We ran DFT-r2SCAN on RuLa2Ca2 (P4/mmm) and found that its intraband plasma frequency is 2.72 eV, its √⟨v_F²⟩ is 3.74 ×10⁵ m/s, its figure of merit ρ0λ is 27.3 ×10⁻¹⁶ Ω m², its ωp,min is 2.49 eV, its maximum plasma energy ħω_p is 2.82 eV and its resistivity–mean free path product along the best axis is 25.4 ×10⁻¹⁶ Ω m².
We ran r²SCAN+rVV10 on In5Bi2Te (Cm) and found that its intraband plasma frequency is 5.44 eV, its √⟨v_F²⟩ is 8.62 ×10⁵ m/s, its figure of merit ρ0λ is 15.5 ×10⁻¹⁶ Ω m², its ωp,min is 4.88 eV, its maximum plasma energy ħω_p is 6.13 eV and its resistivity–mean free path product along the best axis is 12.8 ×10⁻¹⁶ Ω m².
We ran DFT-r2SCAN on Pd2ZrHf3 (P4mm) and found that its intraband plasma frequency is 4.45 eV, its √⟨v_F²⟩ is 5.04 ×10⁵ m/s, its figure of merit ρ0λ is 13.0 ×10⁻¹⁶ Ω m², its ωp,min is 3.88 eV, its maximum plasma energy ħω_p is 4.71 eV and its resistivity–mean free path product along the best axis is 11.9 ×10⁻¹⁶ Ω m².
We ran DFT-r2SCAN on Au4RhBa8 (R-3m) and found that its intraband plasma frequency is 2.11 eV, its √⟨v_F²⟩ is 3.23 ×10⁵ m/s, its figure of merit ρ0λ is 39.4 ×10⁻¹⁶ Ω m², its ωp,min is 1.95 eV, its maximum plasma energy ħω_p is 2.40 eV and its resistivity–mean free path product along the best axis is 31.9 ×10⁻¹⁶ Ω m².